Computed values

r2SCAN meta-GGA predicts that hexagonal Al3IrCa3Si2 (P-62m) has a real part of the dielectric function at 633 nm of 5.9 and an imaginary dielectric function ε_2(633 nm) of 18.

r2SCAN meta-GGA gives Li2Mg2NiIrSn2 (P-4m2) a real part of the dielectric function at 633 nm of -1.6 and an imaginary dielectric function ε_2(633 nm) of 8.9.

r2SCAN meta-GGA gives tetragonal CrNbTa2 (P4/mmm) a real part of the dielectric function at 633 nm of -2.0 and an imaginary dielectric function ε_2(633 nm) of 20.

r2SCAN meta-GGA predicts that hexagonal Ti4SnC2Bi (P-6m2) has a real part of the dielectric function at 633 nm of 0.95 and an imaginary dielectric function ε_2(633 nm) of 17.

r2SCAN meta-GGA gives Sc8P3OS3 (R-3m) a real part of the dielectric function at 633 nm of -0.36 and an imaginary dielectric function ε_2(633 nm) of 6.4.

r2SCAN meta-GGA gives tetragonal GaAu4Sc5 (P4/mmm) a real part of the dielectric function at 633 nm of -2.2 and an imaginary dielectric function ε_2(633 nm) of 11.

r2SCAN meta-GGA predicts that hexagonal SnPt3 (P6_3/mmc) has a real part of the dielectric function at 633 nm of 5.8 and an imaginary dielectric function ε_2(633 nm) of 20.

r2SCAN meta-GGA predicts that orthorhombic Ni2Lu7Te2 (Imm2) has a real part of the dielectric function at 633 nm of 1.7 and an imaginary dielectric function ε_2(633 nm) of 14.

r2SCAN+rVV10 gives monoclinic PdHoLaTe3 (P2_1/m) a real part of the dielectric function at 633 nm of 17 and an imaginary dielectric function ε_2(633 nm) of 7.2.

r2SCAN meta-GGA gives orthorhombic AuNiMg4La2 (Amm2) a real part of the dielectric function at 633 nm of -7.5 and an imaginary dielectric function ε_2(633 nm) of 25.

r2SCAN meta-GGA predicts that Sc6IrZn5 (Cmmm) has a real part of the dielectric function at 633 nm of 0.90 and an imaginary dielectric function ε_2(633 nm) of 17.

r2SCAN meta-GGA gives BaPdZn11 (C2/m) a real part of the dielectric function at 633 nm of -14 and an imaginary dielectric function ε_2(633 nm) of 25.

r2SCAN meta-GGA predicts that tetragonal Au3Mg2Sc (P4/mmm) has a real part of the dielectric function at 633 nm of -12 and an imaginary dielectric function ε_2(633 nm) of 14.

r2SCAN meta-GGA predicts that orthorhombic Ni2Mg3Si3 (Cmcm) has a real part of the dielectric function at 633 nm of -3.8 and an imaginary dielectric function ε_2(633 nm) of 18.

r2SCAN meta-GGA gives hexagonal GaMg3 (P6_3/mmc) a real part of the dielectric function at 633 nm of -24 and an imaginary dielectric function ε_2(633 nm) of 30.

r2SCAN+rVV10 gives monoclinic ordered Sc2Te2.5Se0.5 (C2/m) a real part of the dielectric function at 633 nm of 11 and an imaginary dielectric function ε_2(633 nm) of 15.